Computed values

crystal & space group & functional & molar heat capacity at constant volume at 50 K [J/(mol K)] & molar heat capacity at constant volume at 100 K [J/(mol K)] & molar heat capacity at constant volume at 200 K [J/(mol K)] & molar heat capacity at constant volume at 298 K [J/(mol K)] & molar heat capacity at constant volume at 600 K [J/(mol K)] & molar heat capacity at constant volume at 1000 K [J/(mol K)] \\
\hline
Ba2AgTaO6 & Fm-3m & DFT-r2SCAN & 51 & 115 & 181 & 210 & 238 & 245 \\